With HSE, we obtain for trigonal RaCd2As2 (P-3m1, no. 164) a calculated band gap E_g of 0.69 eV.
Calculations on trigonal Ba2SrO3 (P-3m1, no. 164) with rSCAN yield a calculated band gap E_g of 2.78 eV.